Calculations on Nb₂AlC MAX phase with DFT-r2SCAN yield a volume of the unit cell of 116.4 Å³ and a number of atoms in the cell of 8.